crystal; symmetry; functional; remark; calculated band gap E_g [eV]
Dy(NO3)3; P21/c; DFT-HSE06; 4f levels left out; 5.35
RbTlMnSe₂; C2/m; DFT-HSE06; -; 2.22